We ran r2SCAN meta-GGA on wurtzite MgSe [P63mc] and found that its average total dielectric constant (electronic + ionic) is 6.6, its average polar optical phonon (POP) energy is 43 meV and its average phonon energy is 24 meV.
When Mg3MoO6 [R3] is calculated with r2SCAN meta-GGA, the average total dielectric constant (electronic + ionic) is 17.0, the average polar optical phonon (POP) energy is 82 meV and the average phonon energy is 49 meV.
When 6H-SiC [P63mc] is calculated with r2SCAN meta-GGA, the average total dielectric constant (electronic + ionic) is 9.9, the average polar optical phonon (POP) energy is 121 meV and the average phonon energy is 75 meV. In the lab, it shows a static permittivity of 9.7 (6H, 298 K).
We ran r2SCAN meta-GGA on olivine-type Mg₂SiSe₄ and found that its average total dielectric constant (electronic + ionic) is 10.1, its average polar optical phonon (POP) energy is 37 meV and its average phonon energy is 24 meV.
We ran r2SCAN meta-GGA on paratellurite (TeO₂) and found that its average total dielectric constant (electronic + ionic) is 20.5, its average polar optical phonon (POP) energy is 58 meV and its average phonon energy is 40 meV. In experiments on it, the static permittivity is 23.44 (paratellurite, single crystal, 300 K).